Fe2VTe3 (space group #11) by r2SCAN+rVV10 => V/N 24.4 Å3/atom
Ca4Ag3Al (space group #25) by r2SCAN meta-GGA => real part of the dielectric function at 633 nm -9.7, ε″(633 nm) 9.4
ordered InP0.25Sb0.75 (space group #160), -1.5% (0001) biaxial strain by PET-OMAD-S (machine-learned potential) => frequency of the lowest Γ-point optical mode (negative values denote imaginary frequencies) 27.43 1/cm
La4GeTe3 (space group Cmmm), wavelength: 633, thickness: 10 by PBEsol, from the optical spectrum => plasma frequency of the conduction electrons 3.29 eV
Ba5O4(OH)2 (space group P-3m1) by r2SCAN+rVV10 => effective hole mass parallel to the ab plane 2.4 m_0
CrNbRuSe6 (space group P-1) by r2SCAN+rVV10 => enthalpy of formation -0.70 eV atom⁻¹
YCuGa2 (space group #63) by r2SCAN meta-GGA => DOS(E_F) 0.38 per eV per atom
TiFe4Si2 (space group #136) by r2SCAN meta-GGA => titanium electric field gradient (V_zz) 3.62 ×10²¹ V/m², asymmetry parameter of the electric field gradient at Ti 0.73, absolute value of the nuclear quadrupole coupling constant of titanium 21.6 MHz, highest-frequency Ti NQR line 4.36 MHz, iron electric field gradient (V_zz) 4.66 ×10²¹ V/m², asymmetry parameter of the electric field gradient at Fe 0.56
strontium trisulfide (SrS3) (space group #113) by HSE06 hybrid DFT => computed VBM–CBM gap 2.58 eV
W3Ni (space group #57) by PET-MAD, harmonic, on a structure that the potential relaxed and DFT didn't => frequency of the softest zone-centre optic mode with a machine-learning interatomic potential (negative when imaginary) -23 1/cm, MLIP highest zone-center phonon frequency without the non-analytical correction 278 1/cm, lowest vibrational wavenumber among modes that double the unit cell (machine-learned force field, negative when imaginary) -23 1/cm, MLIP minimum phonon frequency ω_min (negative if imaginary, otherwise 0) -23 1/cm, phonon ω_max (MLIP) 279 1/cm
Sc6HfZr3 (space group #11) by r2SCAN meta-GGA => total spin moment M_spin with spin–orbit coupling (SOC) 1.89 μB per formula unit
rubidium tantalate (RbTaO3) (space group #221) by HSE06 hybrid DFT (remark: doubtful) => hole eff. mass (directional harmonic avg.) 1.369 m_0
CsDyMo2O8 (space group #13), calculated at 300 K by r2SCAN meta-GGA => κ_lat (a axis) 0.51 W/mK, lattice thermal conductivity along the b axis 1.2 W/mK, lattice part of the thermal conductivity along c 1.7 W/mK
LaIrCuGa5 (space group #44) by r2SCAN meta-GGA => La 5d orbital occupancy per atom 2.1, La 5d-band center vs. E_F (occupied states) -2.70 eV, La 4f orbital occupancy per atom 0.2, La 4f-band center vs. E_F (occupied states) -1.54 eV, Ir 5d orbital occupancy per atom 8.1, Ir 5d-band center vs. E_F (occupied states) -3.16 eV
molybdenum(VI) oxide (MoO3) (space group #176), H interstitial, chemical potentials set by the host's decomposition products by r2SCAN with HSE06 band edges => defect formation energy of the +1 charge state for E_F at the valence band edge -1.77 eV, defect formation energy of the 0 charge state for E_F at the valence band edge 1.53 eV
SmMg2H7 (space group P41212) by r2SCAN meta-GGA => phonon cutoff frequency 1372 1/cm, ω_LO,max at Γ 1372 1/cm, mean phonon frequency 752 1/cm, equivalent Debye temperature for the first phonon frequency moment 1442 K, largest gap in the vibrational density of states (VDOS) 39 1/cm, ZPVE 139.8 meV atom⁻¹
Sc2In2Ga3N7 (space group #160) by HSE06 hybrid DFT => computed VBM–CBM gap 1.93 eV
bismuth(III) sulfide (Bi2S3) (space group #12) by r2SCAN+rVV10 shifted to the HSE06 gap => computed excess of the optical onset over the energy gap 0.12 eV, direct-transition absorption onset at α = 10 × 10⁴ cm⁻¹ 2.31 eV, direct-transition absorption coefficient α(589 nm) 6.0 per μm, ideal solar conversion efficiency of a 0.5 micron thick PV cell without phonon-assisted absorption 23.4 %
HgCd2O3 (space group C2/m) by r2SCAN meta-GGA => bulk modulus B 73 GPa
bismuth orthoborate (BiBO3) (space group #14), Cl at the O position, 4e site at (0.17, 0.62, 0.47), most favorable growth conditions for the defect by r2SCAN with HSE06 band edges (remark: further charges may be stable) => formation energy (E_F = E_g/2) 2.94 eV
Hf3MnRh2 (space group #123) by r2SCAN meta-GGA => electronic density of states N(E_F) with SO coupling 0.48 per eV per atom, cohesive energy E_c including the spin-orbit interaction 5.96 eV atom⁻¹
silver diphosphide (AgP2) (space group #14), electrons in the conduction band by HSE06+SOC => max. power factor/τ (T = 300 K) 13 ×10¹⁰ W/(m K² s), max. power factor/τ (T = 600 K) 39 ×10¹⁰ W/(m K² s), max. power factor/τ (T = 900 K) 68 ×10¹⁰ W/(m K² s)
Cs4AtBr3 (space group #65) by r2SCAN+rVV10 => mean Bader charge on cesium atoms 0.82 e, mean Bader charge on astatine atoms -0.77 e, mean Bader charge on bromine atoms -0.84 e
Ir (100) [Fm-3m] on AlNbO4 (20-1) [C2/m] by r2SCAN+rVV10 with HSE06 band edges (remark: this method failed a lab check: a barrier's change between two metals on one substrate) => n-type barrier height 2.79 eV, p-type barrier height 2.32 eV